First-principles data

Q: What does r2SCAN+U give for Li2CoW2O8 in P-1?
A: The elastic stiffness C44 is 64.2 GPa, the elastic stiffness C55 is 65.2 GPa, the elastic stiffness C66 is 57.7 GPa, the elastic stiffness C14 is -6.1 GPa, the elastic stiffness C15 is 22.6 GPa and the elastic stiffness C16 is 9.3 GPa.